Computed values

According to DFT (r2SCAN), CsCaMnCl6 [C2] has a unit cell volume (Z = 2) of 602.9 Å³ and a volume per atom of 33.49 Å³. According to SevenNet-l3i5 (machine-learned potential), Ba3TiSn2O9 [P-3m1] has a unit cell volume of 212.1 Å³ and a number of formula units Z of 1. According to LAK, tetragonal LaAg2BiO2Se2 [P4mm, no. 99] has a unit cell volume of 167.1 Å³ and a number of atoms in the cell of 8. At the DFT (PBEsol) level, monoclinic Si5Se7 [C2/m, no. 12] shows a unit cell volume of 492.3 Å³ and a number of formula units Z of 2. At the r2SCAN+rVV10 level, monoclinic In6Se7 [P21/m, no. 11] shows a unit cell volume of 669.2 Å³, a number of formula units Z of 2 and a volume per atom of 25.74 Å³. According to PET-OMat-S (machine-learned potential), tetragonal LiAlSn2P4 [I-4, no. 82] has a unit cell volume of 374.3 Å³ and a number of atoms in the cell of 16. At the r2SCAN+rVV10 level, tetragonal LiNbO3 [P4mm, no. 99] shows a unit cell volume (Z = 1) of 63.86 Å³. At the DFT (PBEsol) level, monoclinic La2O3 [C2/m, no. 12] shows a unit cell volume of 159.6 Å³ and a number of atoms in the cell of 10. According to DFT (PBE), hexagonal PdSe [P63/mmc, no. 194] has a unit cell volume (Z = 2) of 74.96 Å³. At the DFT (r2SCAN) level, Ti2NbCdC2 [P63/mmc] shows a unit cell volume (12 atoms) of 164.9 Å³. At the BEEF-vdW level, 1T-CrTe2 shows a unit cell volume of 81.90 Å³, a number of atoms in the cell of 3 and a volume per atom of 27.30 Å³. At the PBE+D3(BJ) level, rhombohedral Al2SeS [R3m, no. 160] shows a unit cell volume (hexagonal axes) of 274.6 Å³ and a number of formula units Z of 3. At the PET-OMat-S (machine-learned potential) level, InGaAl4As6 [P3m1] shows a unit cell volume (Z = 1) of 294.3 Å³. At the SevenNet-0 (machine-learned potential) level, rhombohedral PbScAlSnO6 [R3, no. 146] shows a unit cell volume (hexagonal axes, 30 atoms) of 371.1 Å³. According to SCAN+rVV10, hexagonal SrRu3Ga2 [P6/mmm, no. 191] (remark: doubtful) has a unit cell volume of 104.4 Å³ and a number of formula units Z of 1. At the DFT (r2SCAN) level, tetragonal K2Au2Zn [I4/mmm, no. 139] shows a unit cell volume (10 atoms) of 313.9 Å³. According to DFT (PBEsol), orthorhombic Mg4SnSe5 [Immm, no. 71] has a unit cell volume of 434.1 Å³ and a number of formula units Z of 2. At the MACE-MPA-0 (machine-learned potential) level, tetragonal CdSnTe2 [P4/mmm, no. 123] shows a unit cell volume of 122.9 Å³ and a number of formula units Z of 1. According to WC, tetragonal MgHgS2 [P-4m2, no. 115] has a unit cell volume of 96.00 Å³ and a number of formula units Z of 1. According to vdW-DF3-opt2, orthorhombic W2TeSeS2 [Pmn21, no. 31] has a unit cell volume (12 atoms) of 242.4 Å³ and a volume per atom of 20.20 Å³. At the r2SCAN+rVV10 level, triclinic AuAlBr3Cl [P1, no. 1] shows a unit cell volume of 182.2 Å³, a number of formula units Z of 1 and a volume per atom of 30.36 Å³. At the DFT (PBEsol) level, LaPu2B6C3 [R-3m] (remark: not the ground state) shows a unit cell volume (hexagonal axes) of 410.7 Å³, a number of formula units Z of 3 and a volume per atom of 11.41 Å³. According to r2SCAN+rVV10, rhombohedral Ca3LaAs3 [R3c, no. 161] has a unit cell volume (hexagonal axes) of 1096 Å³ and a number of formula units Z of 6. According to hybrid DFT (HSE06), MgSiO3 ilmenite has a unit cell volume (hexagonal axes) of 262.2 Å³, a number of formula units Z of 6 and a volume per atom of 8.740 Å³. At the DFT (r2SCAN) level, rhombohedral La2CaSnO6 [R-3, no. 148] shows a unit cell volume (hexagonal axes) of 436.3 Å³ and a number of atoms in the cell of 30. According to PET-MAD-S 1.6 (machine-learned potential), Ge3Sb5 [P4mm] has a unit cell volume of 226.7 Å³ and a number of formula units Z of 1. According to DFT (r2SCAN), monoclinic RbTaO3 [C2/m] has a unit cell volume (Z = 8) of 666.4 Å³ and a volume per atom of 16.66 Å³. At the DFT (PBEsol) level, cubic Ba2AuBi [Fm-3m, no. 225] shows a unit cell volume (Z = 4) of 554.6 Å³. According to WC, diamond-cubic Ge has a unit cell volume (8 atoms) of 184.1 Å³ and a volume per atom of 23.01 Å³. According to DFT (LDA), tetragonal PrFe2GaBi [I4mm, no. 107] has a unit cell volume of 185.0 Å³ and a number of atoms in the cell of 10. According to DFT (PBEsol), Sn2Ta2O7 [C2/m] has a unit cell volume of 301.1 Å³ and a number of formula units Z of 2. At the r2SCAN+rVV10 level, orthorhombic BeCN2 [Cmc21, no. 36] shows a unit cell volume (32 atoms) of 263.0 Å³.